r²SCAN+rVV10 gives Rb3Na5Ti4O12 (space group P2, no. 3) a net magnetic moment per f.u. of 0.00 μB.
r²SCAN+rVV10 gives 2H-MoTe2 (space group P63/mmc, no. 194) a net magnetic moment per f.u. of 0.00 μB.
r2SCAN predicts that Li2PdBr4 (space group I4/m, no. 87) has a net magnetic moment per f.u. of 0.00 μB.
optPBE-vdW gives NiSeO4 (space group Cmcm) (remark: not the ground state) a net magnetic moment per f.u. of 2.00 μB.